CuBiO$_{2}$ [Immm, no. 71] by LAK => cell volume V (16 atoms) 277.8 Å³
Tl$_{3}$PO$_{4}$ [P6$_{3}$, no. 173] by DFT-PBE => cell volume V 361.3 Å³, number of formula units Z 2
Na2LaPaS4 [P2/m] by DFT (r2SCAN) => cell volume V (8 atoms) 195.5 Å³, volume per atom 24.44 Å³
rock-salt LiBr [Fm$\bar{3}$m, no. 225] by DFT (r2SCAN) => cell volume V (8 atoms) 164.6 Å³
Rb$_{2}$K$_{2}$HgP$_{2}$ [R$\bar{3}$m, no. 166] by r²SCAN+rVV10 => cell volume V (hexagonal axes) 780.4 Å³, number of formula units Z 3, volume per atom 37.16 Å³
Zn$_{3}$V$_{4}$(PO$_{4}$)$_{6}$ [P$\bar{1}$, no. 2] by r²SCAN+U => cell volume V (Z = 1) 407.4 Å³
Fe$_{6}$Ga [R$\bar{3}$m, no. 166] by r²SCAN+rVV10 => cell volume V (hexagonal axes, Z = 3) 247.6 Å³
Au2ZnSnSe3S [Cm] by PET-MAD-S 1.6 (machine-learned potential) => cell volume V 399.7 Å³, number of formula units Z 2
W3Ge [P4/mmm] by hybrid DFT (HSE06) => cell volume V 61.61 Å³, number of atoms in the cell 4
LaNi$_{3}$Sn$_{2}$ [P6/mmm, no. 191] by DFT (r2SCAN) => cell volume V (6 atoms) 111.2 Å³, volume per atom 18.53 Å³
NaLiO2 [P-6m2] by WC => cell volume V 44.15 Å³, number of formula units Z 1
TaZrTi$_{2}$O$_{8}$ [P422, no. 89] by DFT-PBEsol => cell volume V 122.0 Å³, number of atoms in the cell 12